When Pb2TiF8 in C2/m is calculated with r2SCAN, the volume of the unit cell is 351.8 Å³ and the number of formula units Z is 2. We ran LDA on V6AlGe in Amm2 and found that its volume of the unit cell is 207.4 Å³, its number of atoms in the cell is 16 and its volume per atom is 12.96 Å³. We ran PET-MAD-S 1.6+D3(BJ) (machine-learned potential) on trigonal HfTi2S6 in P-31m, no. 162 and found that its volume of the unit cell is 180.7 Å³ and its number of atoms in the cell is 9. We ran r2SCAN+rVV10 on K2Ce2NpS6 in C2/m and found that its volume of the unit cell is 651.9 Å³, its number of formula units Z is 2 and its volume per atom is 29.63 Å³. We ran r2SCAN on tetragonal Ca2Au4InSi3 in P-4m2, no. 115 and found that its volume of the unit cell (Z = 1) is 200.1 Å³. When CaPb3Te4 in Pm-3m is calculated with r2SCAN, the volume of the unit cell is 275.4 Å³, the number of formula units Z is 1 and the volume per atom is 34.42 Å³. We ran MACE-MPA-0 (machine-learned potential) on tetragonal VSiO4 in I41md, no. 109 and found that its volume of the unit cell is 219.2 Å³, its number of atoms in the cell is 24 and its volume per atom is 9.135 Å³. We ran PBEsol on Y3PtAl3Si2 in P-62m and found that its volume of the unit cell is 170.1 Å³, its number of atoms in the cell is 9 and its volume per atom is 18.90 Å³. We ran HSEsol on monoclinic TiW2CN2 in Cm, no. 8 and found that its volume of the unit cell (12 atoms) is 116.8 Å³. We ran AM05 on B1 lutetium nitride and found that its volume of the unit cell is 104.6 Å³ and its number of atoms in the cell is 8. When tetragonal CdPb2SeTe2 in I-4m2, no. 119 is calculated with PBEsol+SOC, the volume of the unit cell (Z = 2) is 475.7 Å³. When monoclinic V4NiPd in P2/m, no. 10 is calculated with SG4, the volume of the unit cell is 76.48 Å³ and the number of formula units Z is 1. We ran r2SCAN+rVV10 on rhombohedral ZnGa2As2 in R-3m, no. 166 and found that its volume of the unit cell (hexagonal axes, Z = 3) is 366.1 Å³. We ran LDA on tetragonal K2CdF2Cl2 in P4/mmm, no. 123 and found that its volume of the unit cell is 157.5 Å³ and its number of formula units Z is 1. We ran PBEsol on scheelite-type barium tungstate in I41/a, no. 88 and found that its volume of the unit cell (Z = 4) is 394.8 Å³. We ran r2SCAN+rVV10 on ZrGeTeSe3 in Cmc21 and found that its volume of the unit cell (Z = 4) is 619.7 Å³ and its volume per atom is 25.82 Å³. When tetragonal CdZnS2 in P-4m2, no. 115 is calculated with Stillinger-Weber (force field), the volume of the unit cell (4 atoms) is 88.63 Å³. When orthorhombic FeRh3 in Cmmm, no. 65 is calculated with r2SCAN, the volume of the unit cell is 107.7 Å³ and the number of atoms in the cell is 8. When rhombohedral HgZn6S7 in R3m, no. 160 is calculated with PBEsol, the volume of the unit cell (hexagonal axes, 42 atoms) is 841.6 Å³. When hexagonal HfTa2C3 in P63/mcm, no. 193 is calculated with r2SCAN, the volume of the unit cell is 275.8 Å³ and the number of formula units Z is 4. When cubic hafnium dihydride is calculated with PET-OMat-S (machine-learned potential), the volume of the unit cell (Z = 4) is 105.1 Å³ and the volume per atom is 8.761 Å³. When dreyerite (bismuth vanadate) is calculated with PBEsol, the volume of the unit cell is 341.8 Å³, the number of atoms in the cell is 24 and the volume per atom is 14.24 Å³. We ran r2SCAN+rVV10 on orthorhombic In3AsSe2S in Pmn21, no. 31 and found that its volume of the unit cell is 397.6 Å³ and its number of formula units Z is 2. When Ba2AgAu4Sb3 in P-4m2 is calculated with PET-MAD-S 1.6 (machine-learned potential), the volume of the unit cell is 259.4 Å³ and the number of atoms in the cell is 10.